DFT results

Hf2N2Se (P63/mmc), Tb on Hf's site, in the growth that favours it most
functional: r2SCAN with HSE06 band edges
energy of defect formation with the Fermi level at the gap centre: 0.73 eV

ordered Cd₀.₅Zn₀.₅S (Pmc2₁), S vacancy (V_S), site 2a at 0 0.18 0.39, in the growth that favours it most
functional: r2SCAN with HSE06 band edges
remark: further charges may be stable
energy of defect formation with the Fermi level at the gap centre: 1.52 eV

ordered In₀.₇₅Ga₀.₂₅N (Cm), Sn substitutional on In (Sn_In), site 2a at 0.49 0 0.49, in equilibrium with the phases into which the crystal would decompose
functional: r2SCAN with HSE06 band edges
remark: further charges may be stable; Its formation energy is below zero at every Fermi level, so either the crystal takes up this defect in bulk, or a competing phase that would limit it isn't listed
energy of defect formation with the Fermi level at the gap centre: -0.95 eV

zinc-blende indium phosphide, interstitial Cu (Cuᵢ), in the growth that favours it most
functional: r2SCAN+rVV10 with HSE06 band edges
energy of defect formation with the Fermi level at the gap centre: 1.02 eV

TlRe₃Se₄Cl₂ (P1̄), S substitutional on Cl (S_Cl), site 2i at 0.08 0.92 0.24, in the growth that favours it most
functional: r2SCAN+rVV10 with HSE06 band edges
energy of defect formation with the Fermi level at the gap centre: 0.86 eV

AgCuZnSnTe₄ (I4̄), Te vacancy (V_Te), in the growth that favours it most
functional: r2SCAN+rVV10 with HSE06 band edges
remark: further charges may be stable
energy of defect formation with the Fermi level at the gap centre: 1.76 eV

C₁₄H₁₁LiO₄ (P1̄), N substitutional on O (N_O), site 2i at 0.47 0.93 0.12, in equilibrium with the phases into which the crystal would decompose
functional: r2SCAN+rVV10 with HSE06 band edges
energy of defect formation with the Fermi level at the gap centre: 2.61 eV

YWN₃ (C2/c), N self-interstitial (Nᵢ), in the growth that favours it most
functional: r2SCAN with HSE06 band edges
remark: further charges may be stable
energy of defect formation with the Fermi level at the gap centre: 3.61 eV

ordered Hg₀.₅Cd₀.₂₅Zn₀.₂₅S (I4̄2m), Hg-on-Cd antisite (Hg_Cd), in the growth that favours it most
functional: r2SCAN with HSE06 band edges
energy of defect formation with the Fermi level at the gap centre: 0.06 eV

BaMg₂P₂ (P3̄m1), P vacancy (V_P), in the growth that favours it most
functional: r2SCAN+rVV10 with HSE06 band edges
remark: further charges may be stable
energy of defect formation with the Fermi level at the gap centre: 0.58 eV

Li₈N₂Se (I4₁md), interstitial H (Hᵢ), in the growth that favours it most
functional: r2SCAN with HSE06 band edges
energy of defect formation with the Fermi level at the gap centre: 0.25 eV

barium zirconate (BaZrO₃) (I4/mcm), N substitutional on O (N_O), site 4a at 0 0 0.25, in the growth that favours it most
functional: r2SCAN with HSE06 band edges
energy of defect formation with the Fermi level at the gap centre: 1.43 eV

ordered Cd₀.₂₅Zn₀.₇₅S (P4̄3m), In substitutional on Cd (In_Cd), in the growth that favours it most
functional: r2SCAN with HSE06 band edges
remark: further charges may be stable
energy of defect formation with the Fermi level at the gap centre: -0.28 eV

Ga3AlN4 (Pm), Ga vacancy, site 1a at 0.5 0 0.67, in the growth that favours it most
functional: r2SCAN with HSE06 band edges
energy of defect formation with the Fermi level at the gap centre: 6.82 eV

Ag2ZnSnS4 (I-4), Al on Sn's site, in the growth that favours it most
functional: r2SCAN with HSE06 band edges
energy of defect formation with the Fermi level at the gap centre: 0.34 eV

α-Ga₄GeO₈, Cr substitutional on Ga (Cr_Ga), site 4i at 0.24 0 0.64, in the growth that favours it most
functional: r2SCAN with HSE06 band edges
remark: further charges may be stable
energy of defect formation with the Fermi level at the gap centre: -0.03 eV

silicon diselenide (SiSe₂) (I4/mcm), O substitutional on Se (O_Se), in the growth that favours it most
functional: r2SCAN+rVV10 with HSE06 band edges
energy of defect formation with the Fermi level at the gap centre: 1.06 eV

2H-tungsten disulfide, S self-interstitial (Sᵢ), in the growth that favours it most
functional: r2SCAN+rVV10 with HSE06 band edges
remark: further charges may be stable
energy of defect formation with the Fermi level at the gap centre: 2.84 eV

gamma-calcium orthogermanate, O vacancy (V_O), site 8d at 0.16 0.54 0.28, in the growth that favours it most
functional: r2SCAN with HSE06 band edges
remark: further charges may be stable
energy of defect formation with the Fermi level at the gap centre: 0.99 eV

Rb₂TbScTe₄ (P2/m), Mg substitutional on Tb (Mg_Tb), in the growth that favours it most
functional: r2SCAN+rVV10 with HSE06 band edges
remark: further charges may be stable
energy of defect formation with the Fermi level at the gap centre: 0.12 eV

K₂Sn(NH₂)₆ (R3̄), N vacancy (V_N), in equilibrium with the phases into which the crystal would decompose
functional: r2SCAN with HSE06 band edges
remark: further charges may be stable
energy of defect formation with the Fermi level at the gap centre: 0.59 eV

pyrite-type RuS2 (Pa-3), O on S's site, in the growth that favours it most
functional: r2SCAN with HSE06 band edges
energy of defect formation with the Fermi level at the gap centre: 1.02 eV

Na₂PbI₄ (Cmmm), interstitial H (Hᵢ), in the growth that favours it most
functional: r2SCAN+rVV10 with HSE06 band edges
remark: further charges may be stable
energy of defect formation with the Fermi level at the gap centre: 2.15 eV

Ca2(Se2O5)(SeO3) (P-1), Cl on O's site, site 2i at 0.25 0.07 0.96, in the growth that favours it most
functional: r2SCAN with HSE06 band edges
energy of defect formation with the Fermi level at the gap centre: 2.04 eV

Cu₂MgSiSeS₃ (Cm), S-on-Se antisite (S_Se), in the growth that favours it most
functional: r2SCAN with HSE06 band edges
energy of defect formation with the Fermi level at the gap centre: -0.05 eV

SrZn2(AsO4)2 (P21/c), Li on Zn's site, site 4e at 0.43 0.07 0.72, in the growth that favours it most
functional: r2SCAN with HSE06 band edges
remark: further charges may be stable
energy of defect formation with the Fermi level at the gap centre: 0.89 eV

ordered Mg₀.₅Cd₀.₅O (Cm), Li substitutional on Cd (Li_Cd), site 2a at 0.75 0 0.23, in the growth that favours it most
functional: r2SCAN with HSE06 band edges
energy of defect formation with the Fermi level at the gap centre: 1.30 eV

GST124 (GeSb₂Te₄) (R3m), As substitutional on Ge (As_Ge), in the growth that favours it most
functional: r2SCAN+rVV10 with HSE06 band edges
remark: further charges may be stable
energy of defect formation with the Fermi level at the gap centre: 0.66 eV

AgCuAl₂Se₄ (I4̄2m), Ag-on-Cu antisite (Ag_Cu), in the growth that favours it most
functional: r2SCAN with HSE06 band edges
energy of defect formation with the Fermi level at the gap centre: 0.17 eV

chalcopyrite CdSiAs2 (I-42d), P on Si's site, in the growth that favours it most
functional: r2SCAN with HSE06 band edges
remark: further charges may be stable
energy of defect formation with the Fermi level at the gap centre: 0.99 eV

ordered Ga₀.₂Al₀.₈Sb (Imm2), Mg substitutional on Ga (Mg_Ga), in the growth that favours it most
functional: r2SCAN+rVV10 with HSE06 band edges
energy of defect formation with the Fermi level at the gap centre: 0.17 eV

AgIn₃P₂Te₂ (P4̄m2), Te-on-P antisite (Te_P), in the growth that favours it most
functional: r2SCAN+rVV10 with HSE06 band edges
energy of defect formation with the Fermi level at the gap centre: 0.31 eV